[GGA-PBEsol] Ag10BaCa in P6/mmm, #191: conventional cell volume = 250.8 Å³, number of formula units Z = 1
[r²SCAN] Au2Rh3Th in Cmmm, #65: volume of the unit cell (36 atoms) = 627.8 Å³
[vdW-DF] Ag2MgS2 in P21/c, #14: volume of the conventional unit cell = 218.5 Å³, number of atoms in the cell = 10
[r2SCAN+U] zirconium vanadate (ZrV2O7) in Pa-3, #205: cell volume = 708.8 Å³, number of formula units Z = 4